Simulation summary

TiPtGe (#187) was studied in r²SCAN+rVV10, where its unit cell volume (3 atoms) equals 45.57 Å³.
Li2BaSrSb2 (P-4m2) was studied in LDA, where its unit cell volume equals 202.0 Å³ and its number of atoms in the cell equals 6.
AlMo(BO3)2 (#148) was studied in r²SCAN+U, where its unit cell volume (hexagonal axes) equals 269.7 Å³ and its number of atoms in the cell equals 30.
Zr12TiZn3 (#123) was studied in r2SCAN, where its unit cell volume equals 333.9 Å³ and its number of formula units Z equals 1.